According to DFT-r2SCAN, the Mn-Ru-Sn compound Mn₂RuSn (I-4m2) has an orbital-resolved DOS at EF for Mn 3d (eV⁻¹ per Mn atom) of 0.26, an orbital-resolved DOS at EF for Ru 4d (eV⁻¹ per Ru atom) of 0.50, an orbital-resolved DOS at EF for Sn 5s (eV⁻¹ per Sn atom) of 0.029 and an orbital-resolved DOS at EF for Sn 5p (eV⁻¹ per Sn atom) of 0.16. According to DFT-r2SCAN, the Y-Ni-Ga compound Y₃Ni₄Ga₄ (Immm) has an orbital-resolved DOS at EF for Y 4d (eV⁻¹ per Y atom) of 0.68, an orbital-resolved DOS at EF for Ni 3d (eV⁻¹ per Ni atom) of 0.57, an orbital-resolved DOS at EF for Ga 4s (eV⁻¹ per Ga atom) of 0.040 and an orbital-resolved DOS at EF for Ga 4p (eV⁻¹ per Ga atom) of 0.52. According to DFT-r2SCAN, the Rh-Pt-Cu compound Rh₃Pt₈Cu₂ (P-1) has an orbital-resolved DOS at EF for Rh 4d (eV⁻¹ per Rh atom) of 2.08, an orbital-resolved DOS at EF for Pt 5d (eV⁻¹ per Pt atom) of 1.25 and an orbital-resolved DOS at EF for Cu 3d (eV⁻¹ per Cu atom) of 0.51. According to DFT-r2SCAN, palladium indium germanide (Pd₄InGe) (Pnma) has an orbital-resolved DOS at EF for Pd 4d (eV⁻¹ per Pd atom) of 0.23, an orbital-resolved DOS at EF for In 5s (eV⁻¹ per In atom) of 0.10, an orbital-resolved DOS at EF for In 5p (eV⁻¹ per In atom) of 0.36, an orbital-resolved DOS at EF for Ge 4s (eV⁻¹ per Ge atom) of 0.096 and an orbital-resolved DOS at EF for Ge 4p (eV⁻¹ per Ge atom) of 0.41. According to DFT-r2SCAN, the Y-Sc-Ga compound YScGa₂ (Amm2) has an orbital-resolved DOS at EF for Y 4d (eV⁻¹ per Y atom) of 0.80, an orbital-resolved DOS at EF for Sc 3d (eV⁻¹ per Sc atom) of 1.01, an orbital-resolved DOS at EF for Ga 4s (eV⁻¹ per Ga atom) of 0.009 and an orbital-resolved DOS at EF for Ga 4p (eV⁻¹ per Ga atom) of 0.26. At the DFT-r2SCAN level, the La-Pt-Au-In compound La₃Pt₂AuIn₃ (P-62m) shows an orbital-resolved DOS at EF for La 5d (eV⁻¹ per La atom) of 0.59, an orbital-resolved DOS at EF for La 4f (eV⁻¹ per La atom) of 0.085, an orbital-resolved DOS at EF for Pt 5d (eV⁻¹ per Pt atom) of 0.15, an orbital-resolved DOS at EF for Au 5d (eV⁻¹ per Au atom) of 0.075, an orbital-resolved DOS at EF for In 5s (eV⁻¹ per In atom) of 0.029 and an orbital-resolved DOS at EF for In 5p (eV⁻¹ per In atom) of 0.58. According to DFT-r2SCAN, the Mo-Fe-Rh-Pt compound MoFeRhPt (I-4m2) has an orbital-resolved DOS at EF for Mo 4d (eV⁻¹ per Mo atom) of 0.85, an orbital-resolved DOS at EF for Fe 3d (eV⁻¹ per Fe atom) of 0.46, an orbital-resolved DOS at EF for Rh 4d (eV⁻¹ per Rh atom) of 0.39 and an orbital-resolved DOS at EF for Pt 5d (eV⁻¹ per Pt atom) of 0.22. According to DFT-r2SCAN, La8Ag2Al (C2/m) has an orbital-resolved DOS at EF for La 5d (eV⁻¹ per La atom) of 0.99, an orbital-resolved DOS at EF for La 4f (eV⁻¹ per La atom) of 0.11, an orbital-resolved DOS at EF for Ag 4d (eV⁻¹ per Ag atom) of 0.065 and an orbital-resolved DOS at EF for Al 3p (eV⁻¹ per Al atom) of 0.47.